r2SCAN+U predicts that Mn$_2$O(PO$_4$) in Pnma, no. 62 has a volume of the conventional unit cell (Z = 4) of 384.3 Å³.
DFT-r2SCAN predicts that LaCu$_2$P$_2$ in I4/mmm, no. 139 has a volume of the conventional unit cell of 170.6 Å³ and a number of atoms in the cell of 10.
DFT-r2SCAN predicts that Sc32MgSb31 in Im-3m has a volume of the conventional unit cell (Z = 2) of 3034 Å³.
DFT-r2SCAN predicts that Nb2O5 in Pnma has a volume of the conventional unit cell of 391.2 Å³, a number of formula units Z of 4 and a volume per atom of 13.97 Å³.
PET-OMat-S (machine-learned potential) predicts that MnCo$_2$NiB$_2$ in Cm, no. 8 has a volume of the conventional unit cell (12 atoms) of 106.5 Å³.
DFT-PBEsol gives InAl$_2$NP$_2$ in I$\bar{4}$m2, no. 119 a volume of the conventional unit cell (12 atoms) of 211.6 Å³.
GFN1-xTB (tight binding) gives indium nitride (InN) a volume of the conventional unit cell of 69.66 Å³, a number of atoms in the cell of 4 and a volume per atom of 17.42 Å³.
PW91 predicts that Cu$_2$CoMnO$_4$ in I$\bar{4}$m2, no. 119 has a volume of the conventional unit cell (Z = 2) of 158.4 Å³.
r2SCAN+rVV10 gives yttrium oxyorthogermanate (Y$_2$GeO$_5$) in C2/c, no. 15 a volume of the conventional unit cell of 887.7 Å³ and a number of formula units Z of 8.
DFT-r2SCAN predicts that Li$_2$MnFe$_2$O$_5$ in P1, no. 1 has a volume of the conventional unit cell of 111.8 Å³ and a number of formula units Z of 1.
DFT-PBEsol predicts that SrBa3S4 in Cmmm has a volume of the conventional unit cell (16 atoms) of 490.0 Å³.
DFT-r2SCAN gives Ga$_3$Al$_2$N$_2$As$_3$ in Cm, no. 8 a volume of the conventional unit cell of 344.7 Å³ and a number of atoms in the cell of 20.
MACE-MPA-0 (machine-learned potential) gives Cd$_2$ScPd$_2$ in C2/m, no. 12 (remark: doubtful) a volume of the conventional unit cell of 184.8 Å³, a number of atoms in the cell of 10 and a volume per atom of 18.48 Å³.
MACE-MPA-0 (machine-learned potential) gives ZrGaAl in P4/nmm, no. 129 a volume of the conventional unit cell (6 atoms) of 107.5 Å³.
LAK predicts that gadolinium nitride (GdN) in Fm$\bar{3}$m, no. 225 has a volume of the conventional unit cell of 127.1 Å³ and a number of atoms in the cell of 8.
SCAN predicts that CaYNO in P4/mmm, no. 123 has a volume of the conventional unit cell (4 atoms) of 57.03 Å³.
PBE+D3(BJ) predicts that cubic perovskite barium stannate has a volume of the conventional unit cell (Z = 1) of 73.27 Å³.
r2SCAN+rVV10 predicts that zinc orthovanadate (Zn$_3$V$_2$O$_8$) in P$\bar{1}$, no. 2 has a volume of the conventional unit cell of 156.7 Å³ and a number of atoms in the cell of 13.
r2SCAN+U+rVV10 gives TlMnCl$_4$ in Cccm, no. 66 a volume of the conventional unit cell (Z = 4) of 870.7 Å³.
rVV10 gives tungsten(VI) dichloride dioxide (WO$_2$Cl$_2$) in Pmc2$_1$, no. 26 a volume of the conventional unit cell (Z = 2) of 239.7 Å³.
DFT-PBEsol predicts that Mg$_5$Y$_3$ in I4/mmm, no. 139 has a volume of the conventional unit cell of 406.4 Å³, a number of atoms in the cell of 16 and a volume per atom of 25.40 Å³.
DFT-PBEsol gives lithium aluminum telluride (LiAlTe$_2$) in P3m1, no. 156 a volume of the conventional unit cell (4 atoms) of 104.1 Å³.
DFT-r2SCAN predicts that ZrReP in Pnma has a volume of the conventional unit cell of 188.5 Å³ and a number of formula units Z of 4.
PET-OMat-S (machine-learned potential) predicts that KYNiCl$_6$ in P312, no. 149 has a volume of the conventional unit cell of 263.9 Å³ and a number of formula units Z of 1.